Simulation summary

[r2SCAN with spin–orbit coupling] LaMnMoSi2 in I-4m2: Mo orbital moment for magnetization along the c axis = -0.031 μ_B